Calculated properties

Within DFT-HSE06, Si₁₆BC₁₄N in P1 is found to have a hole Fermi surface complexity factor (HSE06) of 3.5, a smallest eigenvalue of the HSE06 hole effective mass tensor of 0.23 m_0, a smallest HSE06-calculated vertical energy distance from the hole band to the next band near the VB edge of 0.46 eV, an assured HSE06 complexity factor for holes of 3.5 and an assured valence-band density of states effective mass at the HSE06 level of 1.29 m_0.
CoNiAl₃ in P4̄c2 was studied in DFT-r2SCAN, where its crystallographic density Dx equals 5.05 g cm⁻³, its cohesion energy equals 4.35 eV/atom and its D(EF) equals 0.216 per eV per atom.
Within r2SCAN+U, MnVAsO6 in P-31c is found to have an electron band mass of 1.10 m_0.
Within DFT-HSE06, K2AcSbTe4 in P2/m is found to have a theoretical VBM–CBM gap of 1.6 eV.
Ba2Au6AlBi in R-3m was studied in DFT-r2SCAN, where its average atomic basin volume of barium from Bader analysis equals 28.5 Å3, its average atomic basin volume of gold from Bader analysis equals 27.4 Å3, its average atomic basin volume of aluminum from Bader analysis equals 5.9 Å3 and its average atomic basin volume of bismuth from Bader analysis equals 31.2 Å3.
Within r2SCAN+rVV10, TaP4S4Cl5 in P-1 is found to have an energy above the hull (EAH) of 7 meV per atom, a cohesion energy of 3.76 eV/atom, a crystallographic density Dx of 2.88 g cm⁻³ and a SOC-corrected formation energy of -0.806 eV/atom.
PtSBr₂ in P2₁/m (-2% biaxial strain parallel to (100)) was studied in r2SCAN+rVV10, where its lowest ω_opt(Γ) (< 0 if imaginary) equals 35.23 cm^-1.
Within DFT-r2SCAN, PuIr₃B₂ in P6/mmm is found to have a D(EF) with spin-orbit interaction of 0.66 per eV per atom.